Computed values

NaBiCl6 (R-3m, No. 166) by PET-OMat-S (machine-learned potential) → unit-cell volume (hexagonal axes) 840.5 Å³, number of formula units Z 3
Ti2PdPb (P4/nmm) by DFT (r2SCAN) → unit cell volume (Z = 2) 161.5 Å³
rock-salt AgF by DFT (r2SCAN) → unit-cell volume 119.2 Å³, number of formula units Z 4
Zr2TiV6Mn3 (Immm, No. 71) by DFT-PBEsol → unit-cell volume (24 atoms) 331.1 Å³
EuGe15SiTe31 (P1, No. 1) by r2SCAN+rVV10 → unit-cell volume (48 atoms) 1604 Å³, volume per atom 33.41 Å³
MgMnBi (P21/m, No. 11) by DFT (r2SCAN) → unit cell volume (6 atoms) 135.7 Å³
Ge5C (P21) by hybrid DFT (HSE06) → unit cell volume 204.4 Å³, number of formula units Z 2
CuAsO4 (I41md, No. 109) by DFT (r2SCAN) → volume of the unit cell (24 atoms) 229.0 Å³
SrC2 (C2/m, No. 12) by DFT-PBEsol → unit cell volume 225.5 Å³, number of atoms in the cell 12
C5N4 (R3c, No. 161) by r2SCAN+D4 → volume of the unit cell (hexagonal axes) 768.6 Å³, number of formula units Z 6
SrCd6ZnAg3 (Amm2) by PET-OMat-S (machine-learned potential) → unit cell volume (Z = 2) 505.6 Å³
Ca3In (Fm-3m, No. 225) by CHGNet 0.3.0 (machine-learned potential) → unit-cell volume 517.6 Å³, number of atoms in the cell 16
ZnSe (P63mc, No. 186) by DFT (LDA) → volume of the conventional unit cell (20 atoms) 433.9 Å³
BaLaCu10 (Pmmm, No. 47) by DFT (r2SCAN) → cell volume V (12 atoms) 193.2 Å³
ZnHF (F-43m, No. 216) by DFT-PBE → unit-cell volume 122.8 Å³, number of atoms in the cell 12
Mg5S4Te (R3m, No. 160) by DFT-PBEsol → cell volume (hexagonal axes) 733.4 Å³, number of atoms in the cell 30
CdSnAs2 (Fdd2) by DFT (r2SCAN) → cell volume (Z = 8) 908.8 Å³
corundum-type Ti2O3 (R-3c) by MACE-MPA-0 (machine-learned potential) → cell volume (hexagonal axes) 316.8 Å³, number of atoms in the cell 30
Nb3VAu4 (I4/mmm, No. 139) by PET-OMat-S (machine-learned potential) → unit cell volume 276.3 Å³, number of formula units Z 2
In5GaAs2Sb4 (Cm, No. 8) by PET-MAD-S 1.6 (machine-learned potential) → cell volume 758.3 Å³, number of formula units Z 2
YGaN2 (P3m1, No. 156) by DFT (r2SCAN) → cell volume 59.39 Å³, number of atoms in the cell 4
WGeSi (I4mm, No. 107) by DFT-PBE → conventional cell volume (6 atoms) 87.35 Å³
NiTeO (P4/nmm, No. 129) by DFT (r2SCAN) → unit cell volume 106.5 Å³, number of atoms in the cell 6
L12 AuAg3 by rSCAN → volume of the unit cell 69.07 Å³, number of atoms in the cell 4
La2Ir (R-3m, No. 166) by revTPSS → cell volume (hexagonal axes, 9 atoms) 275.1 Å³
KOsCl6 (R-3, No. 148) by r2SCAN+rVV10 → volume of the unit cell (hexagonal axes) 598.3 Å³, number of atoms in the cell 24
PbHCl3 (P-1, No. 2) by r2SCAN+rVV10 → unit cell volume (Z = 2) 259.2 Å³
NiPd2Tl (P4/mmm, No. 123) by MACE-MPA-0 (machine-learned potential) → conventional cell volume 64.54 Å³, number of atoms in the cell 4
Sc2ZrZn6 (P6/mmm, No. 191) by DFT (r2SCAN) → unit-cell volume 153.4 Å³, number of formula units Z 1, volume per atom 17.04 Å³
Ta2NbFe9 (R-3m, No. 166) by DFT (r2SCAN) → unit-cell volume (hexagonal axes) 473.0 Å³, number of formula units Z 3
Rb2TlMgF5 (Immm) by DFT (r2SCAN) → volume of the conventional unit cell (Z = 2) 318.6 Å³
Ba3MnTc2O9 (R-3m, No. 166) by r2SCAN+U → unit cell volume (hexagonal axes, 45 atoms) 623.7 Å³, volume per atom 13.86 Å³